Calculated properties

1. baddeleyite-type HfO$_2$, Lu-Si pair (LuHf–SiHf): HSE E$_b$ (isolated defects minus complex) for Lu$_{\mathrm{Hf}}$′ + Si$_{\mathrm{Hf}}^{•}$ ⇌ (Lu$_{\mathrm{Hf}}$-Si$_{\mathrm{Hf}}$)$^{×}$ 0.64 eV, E$_b$ (isolated defects minus complex) for Lu$_{\mathrm{Hf}}$′ + Si$_{\mathrm{Hf}}^{×}$ ⇌ (Lu$_{\mathrm{Hf}}$-Si$_{\mathrm{Hf}}$)′ 0.36 eV
2. GaN, Be-vacancy pair (BeGa–VGa): r²SCAN (remark: Be_Ga–v_Ga(+1) can rearrange into a lower defect; the host may rearrange around Be_Ga–v_Ga(+1); Be_Ga–v_Ga can rearrange into a lower defect) E$_b$ (isolated defects minus complex) for Be$_{\mathrm{Ga}}^{×}$ + V$_{\mathrm{Ga}}^{•}$ ⇌ (Be$_{\mathrm{Ga}}$-V$_{\mathrm{Ga}}$)$^{•}$ 0.40 eV